Calculated properties

[PET-MAD-S 1.6 (machine-learned potential)] hexagonal TiB2: unit cell volume = 25.61 Å³, number of atoms in the cell = 3
[PET-OMAD-S+D3(BJ) (machine-learned potential)] Sn4Se3S5 in Cm: unit cell volume = 528.7 Å³, number of formula units Z = 2
[r2SCANh] Sr3TeO6 in P2_1/c: unit cell volume = 295.8 Å³, number of formula units Z = 2
[r2SCAN+rVV10] TiInCuTe3 in P2_1/m: unit cell volume = 313.4 Å³, number of formula units Z = 2